Simulation summary

Crystal & Symmetry & Method & Mean distance between the gallium site and the 6 closest atoms [Å] \\
\hline
Ge2BiGaTe5 & Cm & DFT-r2SCAN & 3.025 \\